DFT results

| Crystal | Space group | Theory | Computed direct–fundamental quasiparticle gap difference (G₀W₀, electron–hole interaction neglected) [eV] |
|---|---|---|---|
| tetragonal magnesium mercury sulfide (MgHg3S4) | I-42m | G0W0 from r2SCAN | 0.00 |